DFT results

We ran MACE-MPA-0 (machine-learned potential) on LaPdGa3 [I-4m2] and found that its unit-cell volume is 200.7 Å³, its number of atoms in the cell is 10 and its volume per atom is 20.07 Å³.
When Sr2HfNbO6 [P4/mmm] is calculated with MACE-MPA-0 (machine-learned potential), the unit-cell volume is 139.3 Å³ and the number of atoms in the cell is 10.
We ran r²SCAN+rVV10 on Cd4AlPTe4 [F-43m] and found that its unit-cell volume is 1604 Å³, its number of formula units Z is 4 and its volume per atom is 40.09 Å³.
We ran GGA-PBEsol on hafnium silicate (HfSiO4) [F-43m] and found that its unit-cell volume (Z = 4) is 554.6 Å³.
We ran r²SCAN on MnNbVSe4 [Cm] and found that its unit-cell volume (Z = 2) is 285.6 Å³ and its volume per atom is 20.40 Å³.
When TlNbOBr4 [C2] is calculated with r²SCAN+rVV10, the unit-cell volume is 378.3 Å³ and the number of formula units Z is 2.
When Ru3Cu4Co [Amm2] is calculated with r²SCAN, the unit-cell volume (Z = 2) is 196.1 Å³.
When TiTaO4 [Cmmm] is calculated with GGA-PBEsol, the unit-cell volume is 133.2 Å³ and the number of atoms in the cell is 12.
When CdGeNBi [P3m1] is calculated with GGA-PBE, the unit-cell volume is 97.07 Å³, the number of formula units Z is 1 and the volume per atom is 24.27 Å³.
We ran r²SCAN+rVV10 on Cs2K3NaI6 [C2/m] and found that its unit-cell volume is 1100 Å³ and its number of atoms in the cell is 24.
We ran r²SCAN+rVV10 on NaAg2SeI [Fmm2] and found that its unit-cell volume (Z = 8) is 1016 Å³.
We ran r²SCAN on ZrZn3 [I4/mmm] and found that its unit-cell volume (16 atoms) is 260.3 Å³.
When hR24-tungsten triboride is calculated with vdW-DF3-opt2, the unit-cell volume (hexagonal axes, Z = 6) is 219.9 Å³.
We ran BLYP on ScReC2 [P6_3/mmc] and found that its unit-cell volume (Z = 2) is 89.81 Å³.
We ran HSE03 on In3Al2As4Sb [R3m] and found that its unit-cell volume (hexagonal axes) is 825.1 Å³, its number of atoms in the cell is 30 and its volume per atom is 27.50 Å³.
We ran MACE-MPA-0 (machine-learned potential) on Li2ZrTeO6 [R3] and found that its unit-cell volume (hexagonal axes) is 338.5 Å³, its number of atoms in the cell is 30 and its volume per atom is 11.28 Å³.
We ran r²SCAN on Nb7Sb8Te6 [Im-3m] and found that its unit-cell volume (42 atoms) is 983.2 Å³.
We ran MACE-MPA-0 (machine-learned potential) on Zr2MnIr2CuAl2 [Fmm2] and found that its unit-cell volume is 994.9 Å³ and its number of formula units Z is 8.
When lead telluride (PbTe) [P6_3/mmc] is calculated with r²SCAN+rVV10, the unit-cell volume is 138.8 Å³ and the number of formula units Z is 2.
We ran rev-vdW-DF2 on CsAuBr3 [Pm-3m] and found that its unit-cell volume (Z = 1) is 157.1 Å³ and its volume per atom is 31.41 Å³.
We ran r²SCAN on BaVSbO6 [P312] and found that its unit-cell volume (Z = 1) is 133.7 Å³.
We ran r²SCAN+rVV10 on scandium(III) sulfide (Sc2S3) [Fddd] and found that its unit-cell volume (80 atoms) is 1684 Å³.
When Ga9As8N [P1] is calculated with r²SCAN, the unit-cell volume is 1142 Å³ and the number of atoms in the cell is 54.
When CaIr6Si4 [P-6m2] is calculated with r²SCAN, the unit-cell volume (11 atoms) is 161.3 Å³.
When Na7LiGe4O12 [P2/m] is calculated with r²SCAN, the unit-cell volume is 242.9 Å³ and the number of formula units Z is 1.
When GaAl3As2Sb2 [Pm] is calculated with PBE+D3, the unit-cell volume (8 atoms) is 211.3 Å³.
We ran GGA-PBE on HfCr5CN5 [P3m1] (remark: doubtful) and found that its unit-cell volume (12 atoms) is 105.5 Å³ and its volume per atom is 8.794 Å³.
We ran r²SCAN+rVV10 on K2SbAs [P2_1/c] and found that its unit-cell volume is 538.6 Å³ and its number of formula units Z is 4.
When Nb5Te4 [I4/m] is calculated with r²SCAN, the unit-cell volume is 399.4 Å³, the number of atoms in the cell is 18 and the volume per atom is 22.19 Å³.
When Ag2HgGeSe4 [I-42m] is calculated with GGA-PBEsol, the unit-cell volume (16 atoms) is 413.5 Å³.
When Cs3LuBr6 [Fm-3m] is calculated with GGA-PBEsol, the unit-cell volume (40 atoms) is 1759 Å³.
When FeNiPt6 [I4/mmm] is calculated with GGA-PBEsol, the unit-cell volume (Z = 2) is 225.5 Å³.